Computed values

## monoclinic In2Ge2O7, p-type transport
r2SCAN + SOC results
900 K Seebeck coefficient when doped to 1e+18 carriers per cubic centimeter: 871 uV/K
900 K Seebeck coefficient when doped to 1e+19 carriers per cubic centimeter: 673 uV/K
900 K Seebeck coefficient when doped to 1e+20 carriers per cubic centimeter: 475 uV/K
900 K Seebeck coefficient when doped to 1e+21 carriers per cubic centimeter: 280 uV/K

## matlockite PbClF, p-type transport
HSE06 + SOC results
900 K Seebeck coefficient when doped to 1e+18 carriers per cubic centimeter: 803 uV/K
900 K Seebeck coefficient when doped to 1e+19 carriers per cubic centimeter: 604 uV/K
900 K Seebeck coefficient when doped to 1e+20 carriers per cubic centimeter: 406 uV/K
900 K Seebeck coefficient when doped to 1e+21 carriers per cubic centimeter: 213 uV/K

## K2ZnGe2O6 (space group C2221, No. 20), p-type transport
HSE06 + SOC results
900 K Seebeck coefficient when doped to 1e+18 carriers per cubic centimeter: 804 uV/K
900 K Seebeck coefficient when doped to 1e+19 carriers per cubic centimeter: 606 uV/K
900 K Seebeck coefficient when doped to 1e+20 carriers per cubic centimeter: 408 uV/K
900 K Seebeck coefficient when doped to 1e+21 carriers per cubic centimeter: 216 uV/K

## Y4Si2O7S3 (space group I41/amd, No. 141), p-type transport
r2SCAN + SOC results
remark: The holes are so heavy that they may hop rather than move in bands, which the calculation assumes
900 K Seebeck coefficient when doped to 1e+18 carriers per cubic centimeter: 781 uV/K
900 K Seebeck coefficient when doped to 1e+19 carriers per cubic centimeter: 582 uV/K
900 K Seebeck coefficient when doped to 1e+20 carriers per cubic centimeter: 384 uV/K
900 K Seebeck coefficient when doped to 1e+21 carriers per cubic centimeter: 189 uV/K

## Ba3Zr2O7 (space group I4/mmm), electrons
HSE06 + SOC results
900 K Seebeck coefficient when doped to 1e+18 carriers per cubic centimeter: -606 uV/K
900 K Seebeck coefficient when doped to 1e+19 carriers per cubic centimeter: -409 uV/K
900 K Seebeck coefficient when doped to 1e+20 carriers per cubic centimeter: -218 uV/K
900 K Seebeck coefficient when doped to 1e+21 carriers per cubic centimeter: -93 uV/K

## Sc4In2O9 (space group P-3c1, No. 165), mobile electrons
HSE06 + SOC results
900 K Seebeck coefficient when doped to 1e+18 carriers per cubic centimeter: -552 uV/K
900 K Seebeck coefficient when doped to 1e+19 carriers per cubic centimeter: -355 uV/K
900 K Seebeck coefficient when doped to 1e+20 carriers per cubic centimeter: -173 uV/K
900 K Seebeck coefficient when doped to 1e+21 carriers per cubic centimeter: -68 uV/K

## Bi6SeO12 (space group R-3, No. 148), mobile electrons
r2SCAN + SOC results
900 K Seebeck coefficient when doped to 1e+18 carriers per cubic centimeter: -696 uV/K
900 K Seebeck coefficient when doped to 1e+19 carriers per cubic centimeter: -497 uV/K
900 K Seebeck coefficient when doped to 1e+20 carriers per cubic centimeter: -299 uV/K
900 K Seebeck coefficient when doped to 1e+21 carriers per cubic centimeter: -103 uV/K

## NaAlP2S6 (space group Fdd2), holes
r2SCAN + SOC results
900 K Seebeck coefficient when doped to 1e+18 carriers per cubic centimeter: 798 uV/K
900 K Seebeck coefficient when doped to 1e+19 carriers per cubic centimeter: 599 uV/K
900 K Seebeck coefficient when doped to 1e+20 carriers per cubic centimeter: 400 uV/K
900 K Seebeck coefficient when doped to 1e+21 carriers per cubic centimeter: 199 uV/K

## Ba5OSe4 (space group I4, No. 79), mobile electrons
HSE06 + SOC results
900 K Seebeck coefficient when doped to 1e+18 carriers per cubic centimeter: -658 uV/K
900 K Seebeck coefficient when doped to 1e+19 carriers per cubic centimeter: -460 uV/K
900 K Seebeck coefficient when doped to 1e+20 carriers per cubic centimeter: -266 uV/K
900 K Seebeck coefficient when doped to 1e+21 carriers per cubic centimeter: -99 uV/K

## SrCa2Te3 (space group P-3m1, No. 164), p-type transport
r2SCAN + SOC results
900 K Seebeck coefficient when doped to 1e+18 carriers per cubic centimeter: 598 uV/K
900 K Seebeck coefficient when doped to 1e+19 carriers per cubic centimeter: 400 uV/K
900 K Seebeck coefficient when doped to 1e+20 carriers per cubic centimeter: 210 uV/K

## B1 CdSe, p-type transport
r2SCAN + SOC results
remark: The undoped crystal's own electrons and holes change the coefficient by 10 μV/K or more up to 10²⁰ per cm³ at 300 K, up to 10²¹ at 600 K and up to 10²¹ at 900 K, and the second set's often at heavier doping and lower temperature too. Those values hang on the overlap, and on giving electrons and holes the same relaxation time. r2SCAN can close a real gap. HSE06 gives these bands a gap of 0.27 eV
900 K Seebeck coefficient when doped to 1e+18 carriers per cubic centimeter: 18 uV/K
900 K Seebeck coefficient when doped to 1e+19 carriers per cubic centimeter: 23 uV/K
900 K Seebeck coefficient when doped to 1e+20 carriers per cubic centimeter: 70 uV/K
900 K Seebeck coefficient when doped to 1e+21 carriers per cubic centimeter: 186 uV/K

## NiPt2Se6 (space group C2/m, No. 12), p-type transport
HSE06 + SOC results
900 K Seebeck coefficient when doped to 1e+18 carriers per cubic centimeter: -88 uV/K
900 K Seebeck coefficient when doped to 1e+19 carriers per cubic centimeter: -79 uV/K
900 K Seebeck coefficient when doped to 1e+20 carriers per cubic centimeter: 13 uV/K
900 K Seebeck coefficient when doped to 1e+21 carriers per cubic centimeter: 68 uV/K

## Ag2HfF6 (space group P-62m), electrons
HSE06 + SOC results
900 K Seebeck coefficient when doped to 1e+18 carriers per cubic centimeter: -561 uV/K
900 K Seebeck coefficient when doped to 1e+19 carriers per cubic centimeter: -364 uV/K
900 K Seebeck coefficient when doped to 1e+20 carriers per cubic centimeter: -177 uV/K

## BaCuSb (space group P63/mmc, No. 194), mobile electrons
r2SCAN + SOC results
remark: The undoped crystal's own electrons and holes change the coefficient by 10 μV/K or more up to 10²⁰ per cm³ at 300 K, up to 10²⁰ at 600 K and up to 10²¹ at 900 K, and the second set's often at heavier doping and lower temperature too. Those values, of which some even have their sign reversed, hang on the overlap, and on giving electrons and holes the same relaxation time. r2SCAN can close a real gap. HSE06 gives these bands no gap
900 K Seebeck coefficient when doped to 1e+18 carriers per cubic centimeter: 3 uV/K
900 K Seebeck coefficient when doped to 1e+19 carriers per cubic centimeter: 0 uV/K
900 K Seebeck coefficient when doped to 1e+20 carriers per cubic centimeter: -30 uV/K
900 K Seebeck coefficient when doped to 1e+21 carriers per cubic centimeter: -104 uV/K

## LaYCu2O2Te2 (space group P4mm), electrons
r2SCAN + SOC results
900 K Seebeck coefficient when doped to 1e+18 carriers per cubic centimeter: -685 uV/K
900 K Seebeck coefficient when doped to 1e+19 carriers per cubic centimeter: -490 uV/K
900 K Seebeck coefficient when doped to 1e+20 carriers per cubic centimeter: -294 uV/K
900 K Seebeck coefficient when doped to 1e+21 carriers per cubic centimeter: -123 uV/K

## Li3Ba2TaN4 (space group C2/c), electrons
HSE06 + SOC results
900 K Seebeck coefficient when doped to 1e+18 carriers per cubic centimeter: -752 uV/K
900 K Seebeck coefficient when doped to 1e+19 carriers per cubic centimeter: -554 uV/K
900 K Seebeck coefficient when doped to 1e+20 carriers per cubic centimeter: -356 uV/K

## HfTi2N4 (space group Cmcm, No. 63), p-type transport
r2SCAN + SOC results
remark: The undoped crystal's own electrons and holes change the coefficient by 10 μV/K or more up to 10²¹ per cm³ at 300 K, up to 10²¹ at 600 K and up to 10²¹ at 900 K, and the second set's often at heavier doping and lower temperature too. Those values hang on the overlap, and on giving electrons and holes the same relaxation time. r2SCAN can close a real gap. HSE06 gives these bands no gap
900 K Seebeck coefficient when doped to 1e+18 carriers per cubic centimeter: 3 uV/K
900 K Seebeck coefficient when doped to 1e+19 carriers per cubic centimeter: 3 uV/K
900 K Seebeck coefficient when doped to 1e+20 carriers per cubic centimeter: 8 uV/K
900 K Seebeck coefficient when doped to 1e+21 carriers per cubic centimeter: 47 uV/K

## Cd4ZnO5 (space group I4), electrons
HSE06 + SOC results
900 K Seebeck coefficient when doped to 1e+18 carriers per cubic centimeter: -407 uV/K
900 K Seebeck coefficient when doped to 1e+19 carriers per cubic centimeter: -224 uV/K
900 K Seebeck coefficient when doped to 1e+20 carriers per cubic centimeter: -79 uV/K

## BaPtO2 (space group Cmcm, No. 63), mobile electrons
HSE06 + SOC results
900 K Seebeck coefficient when doped to 1e+18 carriers per cubic centimeter: -581 uV/K
900 K Seebeck coefficient when doped to 1e+19 carriers per cubic centimeter: -384 uV/K
900 K Seebeck coefficient when doped to 1e+20 carriers per cubic centimeter: -196 uV/K
900 K Seebeck coefficient when doped to 1e+21 carriers per cubic centimeter: -70 uV/K

## elpasolite K2NaYF6, mobile electrons
HSE06 + SOC results
900 K Seebeck coefficient when doped to 1e+18 carriers per cubic centimeter: -561 uV/K
900 K Seebeck coefficient when doped to 1e+19 carriers per cubic centimeter: -364 uV/K
900 K Seebeck coefficient when doped to 1e+20 carriers per cubic centimeter: -178 uV/K

## ordered Ga0.5Al0.5N (space group Pmc21, No. 26), mobile electrons
HSE06 + SOC results
900 K Seebeck coefficient when doped to 1e+18 carriers per cubic centimeter: -466 uV/K
900 K Seebeck coefficient when doped to 1e+19 carriers per cubic centimeter: -272 uV/K
900 K Seebeck coefficient when doped to 1e+20 carriers per cubic centimeter: -106 uV/K

## NbCl4 (space group C2/m, No. 12), mobile electrons
HSE06 + SOC results
900 K Seebeck coefficient when doped to 1e+18 carriers per cubic centimeter: -746 uV/K
900 K Seebeck coefficient when doped to 1e+19 carriers per cubic centimeter: -548 uV/K
900 K Seebeck coefficient when doped to 1e+20 carriers per cubic centimeter: -350 uV/K
900 K Seebeck coefficient when doped to 1e+21 carriers per cubic centimeter: -152 uV/K

## InGeTe3 (space group P-31m), electrons
HSE06 + SOC results
900 K Seebeck coefficient when doped to 1e+18 carriers per cubic centimeter: -428 uV/K
900 K Seebeck coefficient when doped to 1e+19 carriers per cubic centimeter: -435 uV/K
900 K Seebeck coefficient when doped to 1e+20 carriers per cubic centimeter: -246 uV/K
900 K Seebeck coefficient when doped to 1e+21 carriers per cubic centimeter: -82 uV/K

## ZnIn2SeS3 (space group P1, No. 1), p-type transport
HSE06 + SOC results
900 K Seebeck coefficient when doped to 1e+18 carriers per cubic centimeter: 703 uV/K
900 K Seebeck coefficient when doped to 1e+19 carriers per cubic centimeter: 506 uV/K
900 K Seebeck coefficient when doped to 1e+20 carriers per cubic centimeter: 315 uV/K
900 K Seebeck coefficient when doped to 1e+21 carriers per cubic centimeter: 158 uV/K